Crystal  Space group  Theory  O NQCC (absolute value) [MHz]  Position of the highest-frequency peak in the oxygen NQR spectrum [MHz]
KHTeOF4  P2_1  r2SCAN  8.13  2.18